Calculated properties

crystal  symmetry  functional  result
CoGa5Sc6  Cmmm, #65  DFT (r2SCAN)  net magnetization 0.10 Bohr magnetons per atom
CoNiRh  Imm2, #44  DFT (r2SCAN)  shortest Co–Ni distance 2.54 angstrom; shortest Ni–Rh distance 2.54 angstrom
Cs2F2H4Si  C2/m, #12  DFT (r2SCAN)  number of 5p electrons per cesium atom in filled states 6.0; cesium 5p band centre (filled states only, valence band top at zero) -7.92 eV; number of 3p electrons per silicon atom in filled states 2.0; silicon 3p band centre (filled states only, valence band top at zero) -4.06 eV; number of 1s electrons per hydrogen atom in filled states 1.3; hydrogen 1s band centre (filled states only, valence band top at zero) -2.45 eV
huntite-type neodymium iron borate  -  r2SCAN+U  B_0 178 GPa